DFT results

With HSE06 with spin–orbit coupling, we obtain for orthorhombic La$_2$PtO$_4$ [Cmce, No. 64] a σ/τ (undoped, 900 K) of 0.00026 ×10¹⁸ per Ω m s.
With r²SCAN with spin–orbit coupling, we obtain for cubic ordered Ga$_{0.25}$Al$_{0.75}$As [P$\bar{4}$3m, No. 215] a σ/τ (undoped, 900 K) of 0.00080 ×10¹⁸ per Ω m s.
With r²SCAN with spin–orbit coupling, we obtain for orthorhombic Ag$_2$GeS$_3$ [Cmc2$_1$, No. 36] (remark: The undoped crystal's own electrons and holes change the coefficient by 10 μV/K or more up to 10¹⁸ per cm³ at 900 K, and the second set's often at heavier doping and lower temperature too. Those values hang on the gap, and on giving electrons and holes the same relaxation time. r2SCAN usually makes a gap too narrow. HSE06 gives these bands a gap of 1.62 eV) a σ/τ (undoped, 600 K) of 0.00066 ×10¹⁸ per Ω m s and a σ/τ (undoped, 900 K) of 0.023 ×10¹⁸ per Ω m s.
Calculations on tetragonal LiSrN [P4$_2$/mmc, No. 131] with r²SCAN with spin–orbit coupling (remark: The undoped crystal's own electrons and holes change the coefficient by 10 μV/K or more up to 10¹⁸ per cm³ at 600 K and up to 10¹⁹ at 900 K, and the second set's often at heavier doping and lower temperature too. Those values, of which some even have their sign reversed, hang on the gap, and on giving electrons and holes the same relaxation time. r2SCAN usually makes a gap too narrow. HSE06 gives these bands a gap of 1.14 eV) yield a σ/τ (undoped, 600 K) of 0.012 ×10¹⁸ per Ω m s and a σ/τ (undoped, 900 K) of 0.17 ×10¹⁸ per Ω m s.
Calculations on rhombohedral LiScS$_2$ [R$\bar{3}$m, No. 166] with r²SCAN with spin–orbit coupling yield a σ/τ (undoped, 900 K) of 0.00015 ×10¹⁸ per Ω m s.
With HSE06 with spin–orbit coupling, we obtain for monoclinic RuPSe [P2$_1$/c, No. 14] a σ/τ (undoped, 600 K) of 0.0023 ×10¹⁸ per Ω m s and a σ/τ (undoped, 900 K) of 0.058 ×10¹⁸ per Ω m s.
With r²SCAN with spin–orbit coupling, we obtain for orthorhombic Sb$_2$Se$_3$ (remark: The undoped crystal's own electrons and holes change the coefficient by 10 μV/K or more up to 10¹⁸ per cm³ at 900 K, and the second set's often at heavier doping and lower temperature too. Those values hang on the gap, and on giving electrons and holes the same relaxation time. r2SCAN usually makes a gap too narrow. HSE06 gives these bands a gap of 1.31 eV) an intrinsic σ/τ along the a axis at 600 K of 9.4e-05 ×10¹⁸ per Ω m s, an intrinsic σ/τ along the a axis at 900 K of 0.0048 ×10¹⁸ per Ω m s, an undoped electrical conductivity over relaxation time along the b axis at 600 K of 0.0011 ×10¹⁸ per Ω m s, an undoped electrical conductivity over relaxation time along the b axis at 900 K of 0.052 ×10¹⁸ per Ω m s, a σ$_{cc}$/τ at zero doping and T = 600 K of 0.00046 ×10¹⁸ per Ω m s and a σ$_{cc}$/τ at zero doping and T = 900 K of 0.020 ×10¹⁸ per Ω m s.
With HSE06 with spin–orbit coupling, we obtain for tetragonal Hf$_2$ZrPd$_4$Sb$_4$ [I$\bar{4}$2m, No. 121] a σ/τ (undoped, 600 K) of 0.00087 ×10¹⁸ per Ω m s and a σ/τ (undoped, 900 K) of 0.041 ×10¹⁸ per Ω m s.
Calculations on rock-salt ScSb [Fm$\bar{3}$m, No. 225] with HSE06 with spin–orbit coupling yield a σ/τ (undoped, 300 K) of 140 ×10¹⁸ per Ω m s, a σ/τ (undoped, 600 K) of 140 ×10¹⁸ per Ω m s and a σ/τ (undoped, 900 K) of 140 ×10¹⁸ per Ω m s.
With HSE06 with spin–orbit coupling, we obtain for triclinic AuPS$_4$ [P$\bar{1}$, No. 2] a σ/τ (undoped, 900 K) of 4.7e-05 ×10¹⁸ per Ω m s.
Calculations on Na5GaGe2 [P21/m] with HSE06 with spin–orbit coupling yield an intrinsic σ/τ along the most conductive axis at room temperature of 0.0014 ×10¹⁸ per Ω m s, an intrinsic σ/τ along the most conductive axis at 600 K of 0.16 ×10¹⁸ per Ω m s, an intrinsic σ/τ along the most conductive axis at 900 K of 0.97 ×10¹⁸ per Ω m s, an electrical conductivity divided by relaxation time (undoped, second-best conducting axis, 300 K) of 0.0014 ×10¹⁸ per Ω m s, an electrical conductivity divided by relaxation time (undoped, second-best conducting axis, 600 K) of 0.15 ×10¹⁸ per Ω m s and an electrical conductivity divided by relaxation time (undoped, second-best conducting axis, 900 K) of 0.85 ×10¹⁸ per Ω m s.
Calculations on monoclinic BaSrBi$_2$O$_6$ [P2$_1$, No. 4] with HSE06 with spin–orbit coupling yield a σ/τ (undoped, 600 K) of 0.00049 ×10¹⁸ per Ω m s and a σ/τ (undoped, 900 K) of 0.023 ×10¹⁸ per Ω m s.
With r²SCAN with spin–orbit coupling, we obtain for orthorhombic Ca$_2$SnTe$_3$ [Immm, No. 71] (remark: The undoped crystal's own electrons and holes change the coefficient by 10 μV/K or more up to 10¹⁸ per cm³ at 900 K, and the second set's often at heavier doping and lower temperature too. Those values hang on the gap, and on giving electrons and holes the same relaxation time. r2SCAN usually makes a gap too narrow. HSE06 gives these bands a gap of 1.51 eV) a σ/τ (undoped, 600 K) of 0.00015 ×10¹⁸ per Ω m s and a σ/τ (undoped, 900 K) of 0.016 ×10¹⁸ per Ω m s.
With r²SCAN with spin–orbit coupling, we obtain for tetragonal Ba$_4$BiAsO [I4mm, No. 107] (remark: The undoped crystal's own electrons and holes change the coefficient by 10 μV/K or more up to 10¹⁸ per cm³ at 600 K and up to 10¹⁹ at 900 K, and the second set's often at heavier doping and lower temperature too. Those values hang on the gap, and on giving electrons and holes the same relaxation time. r2SCAN usually makes a gap too narrow. HSE06 gives these bands a gap of 0.70 eV) a σ/τ (undoped, 300 K) of 3.1e-05 ×10¹⁸ per Ω m s, a σ/τ (undoped, 600 K) of 0.015 ×10¹⁸ per Ω m s and a σ/τ (undoped, 900 K) of 0.15 ×10¹⁸ per Ω m s.
With r²SCAN with spin–orbit coupling, we obtain for tetragonal Cu$_6$TaVS$_8$ [P$\bar{4}$m2, No. 115] (remark: The undoped crystal's own electrons and holes change the coefficient by 10 μV/K or more up to 10¹⁸ per cm³ at 900 K, and the second set's often at heavier doping and lower temperature too. Those values hang on the gap, and on giving electrons and holes the same relaxation time. r2SCAN usually makes a gap too narrow. HSE06 gives these bands a gap of 2.14 eV) an intrinsic σ/τ along the a axis at 600 K of 3.2e-05 ×10¹⁸ per Ω m s, an intrinsic σ/τ along the a axis at 900 K of 0.0039 ×10¹⁸ per Ω m s, a σ$_{cc}$/τ at zero doping and T = 600 K of 3.6e-05 ×10¹⁸ per Ω m s and a σ$_{cc}$/τ at zero doping and T = 900 K of 0.0046 ×10¹⁸ per Ω m s.
With r²SCAN with spin–orbit coupling, we obtain for Sr3SnSe4 [Pmm2] (remark: The undoped crystal's own electrons and holes change the coefficient by 10 μV/K or more up to 10¹⁸ per cm³ at 900 K, and the second set's often at heavier doping and lower temperature too. Those values hang on the gap, and on giving electrons and holes the same relaxation time. r2SCAN usually makes a gap too narrow. HSE06 gives these bands a gap of 0.98 eV) an intrinsic σ/τ along the a axis at 600 K of 0.0026 ×10¹⁸ per Ω m s, an intrinsic σ/τ along the a axis at 900 K of 0.063 ×10¹⁸ per Ω m s, a σ$_{cc}$/τ at zero doping and T = 600 K of 0.0028 ×10¹⁸ per Ω m s and a σ$_{cc}$/τ at zero doping and T = 900 K of 0.063 ×10¹⁸ per Ω m s.
With r²SCAN with spin–orbit coupling, we obtain for monoclinic CdZn$_2$O$_3$ [Cc, No. 9] (remark: The undoped crystal's own electrons and holes change the coefficient by 10 μV/K or more up to 10¹⁸ per cm³ at 600 K and up to 10¹⁹ at 900 K, and the second set's often at heavier doping and lower temperature too. Those values, of which some even have their sign reversed, hang on the gap, and on giving electrons and holes the same relaxation time. r2SCAN usually makes a gap too narrow. HSE06 gives these bands a gap of 1.72 eV) a σ/τ (undoped, 300 K) of 4.7e-05 ×10¹⁸ per Ω m s, a σ/τ (undoped, 600 K) of 0.032 ×10¹⁸ per Ω m s and a σ/τ (undoped, 900 K) of 0.35 ×10¹⁸ per Ω m s.
With r²SCAN with spin–orbit coupling, we obtain for K2NaGaAs2 [Ibam] an intrinsic σ/τ along the a axis at 900 K of 0.0013 ×10¹⁸ per Ω m s, an undoped electrical conductivity over relaxation time along the b axis at 900 K of 0.00073 ×10¹⁸ per Ω m s and a σ$_{cc}$/τ at zero doping and T = 900 K of 0.0018 ×10¹⁸ per Ω m s.
With HSE06 with spin–orbit coupling, we obtain for monoclinic As$_2$Se$_2$S [C2/m, No. 12] a σ/τ (undoped, 600 K) of 0.00029 ×10¹⁸ per Ω m s and a σ/τ (undoped, 900 K) of 0.017 ×10¹⁸ per Ω m s.
Calculations on orthorhombic Ag$_2$GeTe$_2$S [Cmc2$_1$, No. 36] with r²SCAN with spin–orbit coupling (remark: The undoped crystal's own electrons and holes change the coefficient by 10 μV/K or more up to 10¹⁸ per cm³ at 300 K, up to 10¹⁹ at 600 K and up to 10²⁰ at 900 K, and the second set's often at heavier doping and lower temperature too. Those values, of which some even have their sign reversed, hang on the gap, and on giving electrons and holes the same relaxation time. r2SCAN usually makes a gap too narrow. HSE06 gives these bands a gap of 0.62 eV) yield a σ/τ (undoped, 300 K) of 0.028 ×10¹⁸ per Ω m s, a σ/τ (undoped, 600 K) of 0.45 ×10¹⁸ per Ω m s and a σ/τ (undoped, 900 K) of 1.4 ×10¹⁸ per Ω m s.
With HSE06 with spin–orbit coupling, we obtain for tetragonal Ru$_4$Al$_3$B$_2$ [P4/mmm, No. 123] an intrinsic σ/τ along the a axis at room temperature of 170 ×10¹⁸ per Ω m s, an intrinsic σ/τ along the a axis at 600 K of 160 ×10¹⁸ per Ω m s, an intrinsic σ/τ along the a axis at 900 K of 160 ×10¹⁸ per Ω m s, a σ$_{cc}$/τ at zero doping and T = 300 K of 310 ×10¹⁸ per Ω m s, a σ$_{cc}$/τ at zero doping and T = 600 K of 330 ×10¹⁸ per Ω m s and a σ$_{cc}$/τ at zero doping and T = 900 K of 340 ×10¹⁸ per Ω m s.
With r²SCAN with spin–orbit coupling, we obtain for triclinic BiCuS [P1, No. 1] (remark: The undoped crystal's own electrons and holes change the coefficient by 10 μV/K or more up to 10²¹ per cm³ at 300 K, up to 10²¹ at 600 K and up to 10²¹ at 900 K, and the second set's often at heavier doping and lower temperature too. Those values, of which some even have their sign reversed, hang on the overlap, and on giving electrons and holes the same relaxation time. r2SCAN can close a real gap. HSE06 gives these bands no gap) a lowest principal conductivity over scattering time at room temperature without doping of 25 ×10¹⁸ per Ω m s, a lowest principal conductivity over scattering time at 600 K without doping of 27 ×10¹⁸ per Ω m s and a lowest principal conductivity over scattering time at 900 K without doping of 27 ×10¹⁸ per Ω m s.
With r²SCAN with spin–orbit coupling, we obtain for α-BaAl$_2$Ge$_2$ (remark: The undoped crystal's own electrons and holes change the coefficient by 10 μV/K or more up to 10²⁰ per cm³ at 300 K, up to 10²⁰ at 600 K and up to 10²⁰ at 900 K, and the second set's often at heavier doping and lower temperature too. Those values, of which some even have their sign reversed, hang on the overlap, and on giving electrons and holes the same relaxation time. r2SCAN can close a real gap. HSE06 gives these bands no gap) a σ/τ (undoped, 300 K) of 10 ×10¹⁸ per Ω m s, a σ/τ (undoped, 600 K) of 13 ×10¹⁸ per Ω m s and a σ/τ (undoped, 900 K) of 18 ×10¹⁸ per Ω m s.
With HSE06 with spin–orbit coupling, we obtain for BaZn2P2 [I4/mmm] a σ/τ (undoped, 300 K) of 4e-05 ×10¹⁸ per Ω m s, a σ/τ (undoped, 600 K) of 0.019 ×10¹⁸ per Ω m s and a σ/τ (undoped, 900 K) of 0.20 ×10¹⁸ per Ω m s.